With r2SCAN meta-GGA, we obtain for Ag₂S₄Tl₂U (C2/m, No. 12) an effective density of states in the valence band at room temperature of 1.4e+20 cm⁻³, an energy offset ΔE to the next same-spin valence band of 0.25 eV and a depth of the opposite-spin valence-band top below the VBM of 0.81 eV.

With r2SCAN+rVV10 with HSE06 band edges, we obtain for H in an interstitial position in cadmium telluromolybdate (CdMoTeO₆) (P4̄2₁m, No. 113) a PL FWHM (300 K, hole capture, initial charge 0) of 0.70 eV.

Calculations on Ga4AlN2As3 (R3m) (on the lattice of Ga4AlN2P3) with DFT (PBEsol) yield a lowest optical phonon frequency at Γ (imaginary shown as negative) of 35.09 cm^-1.

With r2SCAN meta-GGA, we obtain for Ag₂CLa₆N (P2₁/c, No. 14) an E_f of -0.48 eV atom⁻¹.

With r2SCAN meta-GGA, we obtain for InPt₁₂Sn₃ (P4/mmm, No. 123) an E_f of -0.41 eV atom⁻¹.

Calculations on potassium calcium chloride (KCaCl₃) (Cmcm, No. 63) with r2SCAN+rVV10 shifted to the HSE06 gap yield a threshold energy for direct absorption of 1 per micrometer of 7.10 eV, a theoretical excess of the optical onset over the energy gap of 0.23 eV, a threshold energy for direct absorption of 10 per micrometer of 7.65 eV, an absorption coefficient at 589 nm from direct transitions of 0.00 per μm and a η_max of an ideal 0.5 μm thick solar cell (direct transitions only) of 0.0 %.

With r2SCAN meta-GGA, we obtain for the (110) surface of Fe5Pt (Cmmm) (ending in Fe over Fe and Fe and, on the other side, ending in Fe over Fe and Pt) a mean surface excess energy per unit area of 2.45 J/m^2 and a mean direction-averaged surface stress (tensile positive) of 0.3 N/m.

Calculations on amorphous Hf₀.₅Sr₀.₅O₁.₀₉N₀.₂₇ in contact with 4H-SiC with r2SCAN with hybrid band edges (remark: a learned potential made the glass; this method failed a lab check: barrier for electrons) yield a conduction-edge offset (Hf₀.₅Sr₀.₅O₁.₀₉N₀.₂₇ relative to 4H-SiC) of -0.206 eV.

With HSE06 hybrid DFT, we obtain for neutral interstitial Ti in AsC₂PTi₄ (P6̄m2, No. 187) (32-atom host supercell, chemical potentials taken from the elemental phases) (remark: doubtful: it includes the strain energy of another functional's geometry) a formation energy E_f of 3.23 eV.

Calculations on C₂H₇CeO₈S (P1̄, No. 2) with r2SCAN+rVV10 yield a Vzz at the S nucleus of -0.99 ×10²¹ V/m², a S quadrupolar asymmetry parameter ηQ of 0.87, a modulus of the sulfur nuclear quadrupole coupling e²Qq/h of 1.66 MHz and a highest nuclear quadrupole resonance frequency of sulfur of 0.929 MHz.

Calculations on Br₈In₂Pb₃ (C2/m, No. 12) with r2SCAN+rVV10 yield a ΔE_hull of 71 meV per atom, a cohesive energy (E_coh) of 2.93 eV atom⁻¹, a mass per unit volume of 4.98 g/cm³ and an energy of formation including the spin-orbit interaction of -0.828 eV atom⁻¹.

Calculations on C₁₃H₁₄O₂S₂ (P1̄, No. 2) with HSE06 hybrid DFT yield a theoretical smallest valence-to-conduction band separation at the same k-point of 3.32 eV and a bandgap calculated with spin–orbit coupling (SOC) of 3.32 eV.